HSE06 predicts that AuAg$_3$ [I4/mmm] (under biaxial strain of -2% in the (001) plane) (remark: without LO-TO splitting) has a highest phonon wavenumber at q = 0 (without LO–TO splitting) of 154 cm⁻¹.
r²SCAN+rVV10+SOC predicts that Pb$_4$SnS$_4$Se [R$\bar{3}$m] has a calculated VBM–CBM gap of 0.00 eV.
PBEsol predicts that KBaSb [F$\bar{4}$3m] has an average volume per atom of 44.8 Å³/atom.
PET-OMAD-S (machine-learned potential) predicts that Pd$_4$Au [Immm] (under biaxial strain of +1% in the (010) plane) (remark: without LO-TO splitting) has a highest phonon wavenumber at q = 0 (without LO–TO splitting) of 209 cm⁻¹.
r²SCAN predicts that a (100)-oriented surface of ordered Cu$_2$Te$_{0.5}$Se$_{2.5}$ [Pmmn] has an E$_{vac}$ − E$_F$ of 5.31 eV.
r²SCAN predicts that the (114) surface of MnPt4Zn3 [I4/mmm] (ending in MnPt4Zn3 over MnPt4Zn3) has an E$_{vac}$ − E$_F$ of 4.92 eV.
GW (G₀W₀@r²SCAN) gives Sc$_6$MoO$_{12}$ [R$\bar{3}$] a calculated E$_g$^dir of 4.17 eV, a Z(VBM) of 0.74, a QP weight at the CBM of 0.76, a calculated band gap with SOC of 4.08 eV and a calculated SOC-corrected minimum direct gap of 4.13 eV.
r²SCAN+rVV10 predicts that FrAsS$_3$ [Immm] has an electric field gradient V$_{zz}$ at Fr of 12.8 ×10²¹ V/m², a Fr-site field-gradient asymmetry parameter of 0.61, an electric field gradient V$_{zz}$ at As of -11.7 ×10²¹ V/m², an As-site field-gradient asymmetry parameter of 0.52, an absolute value of the nuclear quadrupole coupling constant of arsenic of 87.7 MHz and a highest pure quadrupole resonance frequency of arsenic of 45.8 MHz.
PBEsol gives Nb$_4$Rh$_4$Ga$_2$BiSb [I$\bar{4}$] (using the Nb$_4$Co$_4$Ga$_2$BiSb cell parameters) a lowest q = 0 optical phonon frequency ν$_{opt}$ (minus sign if imaginary) of 110.9 cm⁻¹.
r²SCAN gives Ca$_2$CuAu$_3$Ge$_4$ [P$\bar{4}$m2] a Ca 3d partial density of states at the Fermi level per eV per Ca atom of 0.24, a Cu 3d partial density of states at the Fermi level per eV per Cu atom of 0.16, an Au 5d partial density of states at the Fermi level per eV per Au atom of 0.11, a Ge 4s partial density of states at the Fermi level per eV per Ge atom of 0.055 and a Ge 4p partial density of states at the Fermi level per eV per Ge atom of 0.44.
r²SCAN predicts that YHg [Pm-3m] has an absorption cross section per unit volume of a small sphere in water from 400 to 700 nm of 16 μm²/μm³ and an absorption cross section per unit volume of a small sphere in water from 700 to 1350 nm of 7.8 μm²/μm³.
r²SCAN predicts that EuHfS$_3$ [Pnma] has a formation energy relative to the convex hull of 0.0 meV per atom, an E$_{coh}$ of 5.57 eV atom⁻¹, a crystallographic density D$_x$ of 6.28 g/cm³ and a formation enthalpy with spin-orbit coupling of -2.090 eV atom⁻¹.